DFT results

CuAl3As2Se2 in P-4m2, Sb(As), site fraction 1/8 / HSE06 (remark: doubtful: it includes the strain energy of another functional's geometry) / substitution energy 1.07 eV
MoB2 in I41/amd / r2SCAN / resistivity from phonons at 300 K (in the basal plane) 27.02 μΩ cm / resistivity from phonons at 300 K (along c) 55.96 μΩ cm / electron-phonon coupling constant λ 1.550 / electrons' mean free path at 300 K 2.134 nm; vs experimental value: MoB2 (hexagonal, P6/mmm): resistivity 45 μΩ cm; MoB2 (phase not stated): resistivity 45 μΩ cm (293 K)
YScGaN3 in P3m1 / PBEsol on HSE06 bands with spin–orbit coupling / electron mobility at 300 K (mean over directions) 285.9 cm²/(V s) / electron mobility at 300 K (in the basal plane) 284.7 cm²/(V s) / electron mobility at 300 K (along c) 288.4 cm²/(V s) / electron mobility at 300 K (along the stress) 284.7 cm²/(V s) / electron mobility at 300 K (across the stress, on average) 286.6 cm²/(V s) / hole mobility at 300 K (mean over directions) 139.6 cm²/(V s)
BaAgAs in P63/mmc, Ag on Ba's site / HSE06 / transition level above valence band (0/-1) 0.00 eV / transition level below conduction band (0/-1) 0.69 eV
LiN in Immm / r2SCAN / electron phonon coupling lambda 0.28 / three lowest branches share of lambda 34 % / superconducting temperature 0.00 K / superconducting temperature anisotropic 0.00 K / Sommerfeld coefficient with phonon enhancement 1.1 mJ/(K² mol of formula units) / states of both spins at Fermi level 0.18 per eV per atom
ZnNiFe4O8 in R3m / r2SCAN+U / rms displacement at 298 K (Zn, c) 0.072 Å / rms displacement at 298 K (Zn, perpendicular to c) 0.072 Å / rms displacement at 298 K (Ni, c) 0.060 Å / rms displacement at 298 K (Ni, perpendicular to c) 0.068 Å / rms displacement at 298 K (Fe, c) 0.070 Å / rms displacement at 298 K (Fe, perpendicular to c) 0.064 Å
Al4SiGe3P4 in Cm, +2% biaxial strain in (001), no Poisson relaxation / r2SCAN / lowest optical phonon at the zone centre (negative if imaginary) 76.72 cm⁻¹
La15GdO24 in C2 / r2SCAN / energy above hull 5 meV/atom / cohesive energy 6.96 eV/atom / density 5.97 g/cm³
Na3LiZr2Se6 in C2/m / r2SCAN / field gradient Vzz (Li) 0.00 ×10²¹ V/m² / field gradient Vzz (Zr) -0.55 ×10²¹ V/m² / field gradient's asymmetry (Zr) 0.24 / quadrupole coupling size (Zr) 2.32 MHz / highest NQR line (Zr) 0.689 MHz
AlGeSe3 in R-3 / HSE06 / calculated least direct gap 2.58 eV
LaRhB in Amm2 / r2SCAN / energy of formation -0.70 eV/atom
AgSnSeF in P4/nmm / r2SCAN with spin–orbit coupling (remark: The undoped crystal's own electrons and holes change the coefficient by 10 μV/K or more up to 10¹⁸ per cm³ at 900 K, and the second set's often at heavier doping and lower temperature too. Those values hang on the gap, and on giving electrons and holes the same relaxation time. r2SCAN usually makes a gap too narrow. HSE06 gives these bands a gap of 1.60 eV) / undoped conductivity over relaxation time (600 K) 0.00021 ×10¹⁸ per Ω m s / undoped conductivity over relaxation time (900 K) 0.019 ×10¹⁸ per Ω m s